First-principles data

[r2SCAN] PrRhIn in P-62m: ΔSC (no 4f moments) = 0.33 meV, superconducting gap spread without 4f moments = 38 %, London penetration depth λL without 4f magnetic moments = 75 nm, coherence length ξ neglecting 4f moments = 150 nm, electronic specific heat coefficient γ including electron-phonon enhancement = 8.4 mJ/(K² mol of formula units), density of states at the Fermi level for both spins = 0.72 per eV per atom